DFT results

| formula | symmetry | case | method | remark | surface formation energy [J/m2] |
|---|---|---|---|---|---|
| Sc₄InN₃(0001) surface | P6₃/mmc, hexagonal | - | r2SCAN | - | 1.73 |
| Li3In2AlTe6 | I-42d | (106) surface | r2SCAN | - | 0.38 |
| Ti₂RhAl(101) surface | I4/mmm, tetragonal | - | r2SCAN | - | 1.93 |
| hafnium nickel tin half-Heusler(100) surface | - | without spin polarization | r2SCAN | - | 2.08 |
| Sr2ZrO4 | Pbam | (010) surface, ending in SrO over O | r2SCAN | - | 1.26 |
| AgCu3In | P-1 | (001) surface, 18.2 Å film | LDA | doubtful: it includes the strain energy of another functional's geometry | 1.23 |
| RbBiZnTe3 | Cmcm | (021) surface | r2SCAN | - | 0.23 |
| Mg₅Pd₆Ag₄Si₁₆(311) surface | F4̄3m, cubic | - | r2SCAN | - | 0.91 |
| Pt5CdAs | P4/mmm | (001) surface | r2SCAN | - | 1.16 |
| ordered ScIn₀.₅Al₀.₅(001) surface | P4/mmm, tetragonal | - | r2SCAN | - | 1.57 |
| CaAu4Cd2 | I4/mmm | (100) surface, 3.5 Å film | HSE06 | doubtful: it includes the strain energy of another functional's geometry | 0.97 |
| Pt3Cu2Ga2 | Ibam | (110) surface | r2SCAN | - | 1.26 |
| Cu₃Al(110) surface | I4/mmm, tetragonal | - | PBEsol | - | 1.82 |
| TlSe-type thallium indium diselenide(100) surface | - | - | r2SCAN | - | 0.20 |
| Zr2Al3 | Fdd2 | (100) surface, 4.8 Å film | LDA | doubtful: it includes the strain energy of another functional's geometry | 1.97 |
| ordered Hg₀.₅Zn₀.₅S₀.₇₅Se₀.₂₅(010) surface | Cm, monoclinic | 10.0 Å thin film | SevenNet-0 (machine-learned potential) | - | 0.20 |
| CdZnIn4Sn2As8 | C2 | (11-1) surface | r²SCAN+rVV10 | - | 0.78 |
| MnRhGe₄(211) surface | I4/mcm, tetragonal | - | r2SCAN | - | 0.79 |
| barium orthoborate(011̄2) surface | R3̄c, rhombohedral | outermost layer O, subsurface Ba | r2SCAN | - | 0.59 |
| BaSrGe₃(001) surface | Cmcm, orthorhombic | 4.2 Å thin film | r²SCAN+SOC | doubtful: it includes the strain energy of another functional's geometry | 0.59 |
| ThCr₂Si₂(116) surface | I4/mmm, tetragonal | - | r2SCAN | - | 1.77 |
| LaCr2Th2N6 | I4/mmm | (001) surface | PBEsol | - | 1.72 |
| Zn₂InAsSe₂(010) surface | Imm2, orthorhombic | - | r²SCAN+rVV10 | - | 0.51 |
| Sn₃Sb₄(101̄7) surface | R3̄m, rhombohedral | - | r²SCAN+rVV10 | - | 0.51 |
| Co3Si | Fm-3m | (110) surface | r2SCAN | - | 2.06 |
| AcSCl(110) surface | F4̄3m, cubic | 17.2 Å thin film | PET-OMat-S (machine-learned potential) | - | 0.41 |
| Mg₅Cd₂Ga(101) surface | I4/mcm, tetragonal | - | r2SCAN | - | 0.63 |
| FePd₅Cu₆(001) surface | Immm, orthorhombic | 5.7 Å thin film | EAM (force field) | - | 1.61 |
| Sr23CuHf4O32 | Cm | (110) surface | r2SCAN | - | 0.64 |
| Y2Co2C3 | P-4m2 | (110) surface | r2SCAN | - | 1.19 |
| Ti3Si | P42/n | (201) surface | PBEsol | - | 2.27 |
| A15 triniobium aluminide(110) surface | - | - | r2SCAN | - | 2.40 |